Computed values

[HISS] rhombohedral Al₂In₂P₃Sb [R3m]: volume of the conventional unit cell (hexagonal axes) = 594.2 Å³, number of formula units Z = 3, volume per atom = 24.76 Å³
[DFT (r2SCAN)] monoclinic Pr₂Ti₂O₇ (praseodymium titanate) [P2₁]: unit-cell volume = 553.5 Å³, number of atoms in the cell = 44
[DFT (r2SCAN)] YFeC [P42/mmc]: conventional cell volume = 95.76 Å³, number of formula units Z = 2, volume per atom = 15.96 Å³
[SevenNet-l3i5+D3(BJ) (machine-learned potential)] rhombohedral GaBNP [R3m]: unit cell volume (hexagonal axes, 12 atoms) = 140.5 Å³
[DFT (PBEsol)] RuCu [P4/mmm]: volume of the conventional unit cell = 25.17 Å³, number of formula units Z = 1
[GFN1-xTB (tight binding)] GeSi3 [P3m1]: unit cell volume = 270.8 Å³, number of atoms in the cell = 12
[PBE+D3(BJ)] Sn3Si [P3m1]: cell volume V = 377.7 Å³, number of atoms in the cell = 12
[DFT (PBEsol)] Ta3WSi3 [R3m]: cell volume V (hexagonal axes) = 349.5 Å³, number of atoms in the cell = 21
[DFT (PBE)] tetragonal PdPtSi [I4̄m2]: unit cell volume (Z = 2) = 94.63 Å³
[optB88-vdW] orthorhombic PtSeO₄ [Cmcm]: unit-cell volume = 292.7 Å³, number of formula units Z = 4
[revPBE] Au [Fm-3m]: cell volume V (4 atoms) = 73.26 Å³
[r2SCAN+rVV10] HgGeS [P21/m]: cell volume V = 145.4 Å³, number of atoms in the cell = 6, volume per atom = 24.24 Å³
[DFT (r2SCAN)] monoclinic La₄BBrCl₄ [C2/m]: volume of the unit cell = 621.1 Å³, number of atoms in the cell = 20
[DFT (r2SCAN)] Ba2Sr2Pd3 [C2/m]: cell volume = 468.3 Å³, number of formula units Z = 2
[DFT (r2SCAN)] monoclinic PuK₃Cs₂O₆ [C2/m]: unit cell volume (24 atoms) = 500.6 Å³, volume per atom = 20.86 Å³
[PET-MAD-S 1.6 (machine-learned potential)] triclinic WMo₃Cu₄O₁₄ [P1]: volume of the unit cell (22 atoms) = 270.8 Å³
[hybrid DFT (HSE06)] cubic AgSeF₆ [Fm3̄m]: volume of the conventional unit cell = 595.5 Å³, number of formula units Z = 4, volume per atom = 18.61 Å³
[DFT (PBEsol)] tetragonal CoYSrO₄ [I4mm]: cell volume = 162.2 Å³, number of atoms in the cell = 14
[DFT (r2SCAN)] monoclinic CaZnAsO₄F [C2/c]: unit-cell volume (Z = 4) = 393.9 Å³
[vdW-DF] tetragonal WTiO₅ [I4mm]: unit cell volume = 251.8 Å³, number of formula units Z = 2
[r2SCAN+rVV10] triclinic VTiLaO₆ [P1̄]: unit cell volume (Z = 8) = 913.0 Å³
[r2SCAN+rVV10] tetragonal Au₂PbSeS [P4₁]: unit-cell volume (Z = 4) = 496.4 Å³
[DFT (PBEsol)] monoclinic IrLaBa₂O₆ [C2/m]: cell volume = 309.8 Å³, number of atoms in the cell = 20
[DFT (r2SCAN)] tetragonal Ru₃Hf₅ [P4/mmm]: cell volume (8 atoms) = 143.4 Å³